When conduction electrons in h-BaTiO3 is calculated with HSE06 + SOC, the absolute Seebeck coefficient S(T = 900 K) at doping level N = 1e+18 cm⁻³ is -656 μV/K, the absolute Seebeck coefficient S(T = 900 K) at doping level N = 1e+19 cm⁻³ is -460 μV/K, the absolute Seebeck coefficient S(T = 900 K) at doping level N = 1e+20 cm⁻³ is -278 μV/K and the absolute Seebeck coefficient S(T = 900 K) at doping level N = 1e+21 cm⁻³ is -170 μV/K. When trigonal MgTa2O6 (P321) is calculated with DFT-r2SCAN, the electron polaron coupling constant α is 4.41, the electron polaron binding energy is 393 meV and the average energy of the polar longitudinal-optic modes is 83 meV. We ran r2SCAN+rVV10 on monoclinic CsInI4 (P2_1/c) and found that its ΔE(VB1–VB2) is 0.00 eV. We ran DFT-r2SCAN on orthorhombic BaTa2O6 (Pbam) and found that its lattice thermal conductivity along the a axis at 300 K from the Boltzmann transport equation with r2SCAN is 2.56 W m-1 K-1, its κ_ph(300 K) parallel to b from the Peierls–Boltzmann equation at the r²SCAN level is 2.39 W m-1 K-1, its lattice thermal conductivity κ_L in the c direction at 300 K from the phonon BTE with the r2SCAN functional is 8.76 W m-1 K-1, its Λ_50 at 300 K (phonon BTE, r2SCAN) is 7.8 nm, its κ_L (avg., isotopically pure, 300 K, r2SCAN-BTE) is 4.58 W m-1 K-1 and its 4-phonon to total scattering rate ratio for heat-carrying modes (phonon BTE, r2SCAN, 300 K) is 7.6 %.